Calculated properties

Calculations on GeClF3 [P21] with r2SCAN+rVV10 yield an energy above hull of 26 meV/atom, a cohesive energy of 3.80 eV/atom and a density of 3.06 g/cm³.

With r2SCAN+rVV10, we obtain for monoclinic C12H10O2PbS2 [P21/c, #14] an energy above hull of 184 meV/atom, a cohesive energy of 5.02 eV/atom, a density of 2.65 g/cm³ and a formation energy with spin-orbit coupling of -0.165 eV/atom.

With r2SCAN+U+rVV10, we obtain for C14H28CoNa2O20 [P-1] an energy above hull of 73 meV/atom and a density of 1.85 g/cm³.

Calculations on orthorhombic cesium chromate [Pnma, #62] with r2SCAN yield an energy above hull of 0.0 meV/atom, a cohesive energy of 4.48 eV/atom and a density of 4.25 g/cm³. Measurements on it find a density of 4.23 g/cm³ (298 K).

With r2SCAN, we obtain for monoclinic barium pyroborate [P21/c, #14] an energy above hull of 4 meV/atom, a cohesive energy of 6.38 eV/atom and a density of 4.38 g/cm³.

Calculations on Pb2ZrTiO6 [I4mm] with r2SCAN yield an energy above hull of 31 meV/atom, a cohesive energy of 5.92 eV/atom, a density of 7.94 g/cm³ and a formation energy with spin-orbit coupling of -2.548 eV/atom.

Calculations on monoclinic Ga2LiSbO6 [C2/c, #15] with r2SCAN yield an energy above hull of 40 meV/atom, a cohesive energy of 4.63 eV/atom, a density of 5.46 g/cm³ and a formation energy with spin-orbit coupling of -1.936 eV/atom.

With r2SCAN+rVV10, we obtain for tetragonal NpRb2I5Cl [I4mm, #107] an energy above hull of 27 meV/atom, a cohesive energy of 3.25 eV/atom and a density of 4.68 g/cm³.

Calculations on monoclinic CsHS3 [P21, #4] with r2SCAN+rVV10 yield an energy above hull of 29 meV/atom, a cohesive energy of 3.04 eV/atom and a density of 2.87 g/cm³.

With r2SCAN+rVV10, we obtain for monoclinic PuCeK2S4 [P2/m, #10] an energy above hull of 0.0 meV/atom, a cohesive energy of 4.83 eV/atom and a density of 4.47 g/cm³.

With r2SCAN+U, we obtain for Ba2CoTeO6 [Fm-3m] an energy above hull of 0.0 meV/atom, a density of 6.82 g/cm³ and a formation energy with spin-orbit coupling of -2.215 eV/atom.

Calculations on LiSi2BO6 [P21] with r2SCAN yield an energy above hull of 1 meV/atom, a cohesive energy of 6.26 eV/atom and a density of 2.57 g/cm³.